Simulation summary

1. Pb4Fe2Cr3Sb3O16 (Cm): r2SCAN+U largest local moment 3.73 μB, magnetisation μ0M 0.00 T, energy of the lowest non-ferromagnetic order relative to the ferromagnetic state -44 meV per magnetic atom
2. Tl31Ga(P2O7)8 (P3), no spin: r²SCAN formation enthalpy -1.79 eV atom⁻¹
3. ZnTiN2 (P3m1), (11-20) surface, ending in ZnTiN2 over ZnTiN2, from the bulk band edges: r²SCAN valence band maximum below the vacuum level 4.52 eV
4. Br5CsMnRb2 (I4/mcm, tetragonal): r2SCAN+U+rVV10 shifted to the HSE06 gap n(E ⊥ c) at 589 nm 1.74, refractive index n in the crystallographic c direction at λ = 589 nm 1.76